Compound, Space group, System, Theory, Static dielectric constant used in AMSET, Effective POP energy [meV]
TlLaSe2, R-3m, "temperature: 600, bands: hse06, carriers: holes, doping: 19", phonons at Γ and the response to a field (r2SCAN+rVV10), 19.6, 19
tetragonal HgCu2SiS4, #121, "temperature: 600, bands: hse06, carriers: holes, doping: 19", phonons at Γ and the response to a field (r2SCAN), 13.0, 19
orthorhombic HgLiI3, #36, -, phonons at Γ and the response to a field (r2SCAN+rVV10), 10.7, 15
In4Te2S, Pnnm, "temperature: 300, bands: hse06, carriers: electrons, doping: 19", phonons at Γ and the response to a field (r2SCAN+rVV10), 30.3, 13
TiPtSi, F-43m, "temperature: 300, bands: hse06, carriers: holes, doping: 19", phonons at Γ and the response to a field (r2SCAN), 21.5, 37
1T-tin diselenide, #164, "temperature: 600, bands: hse06, carriers: electrons, doping: 19", phonons at Γ and the response to a field (r2SCAN+rVV10), 16.6, 27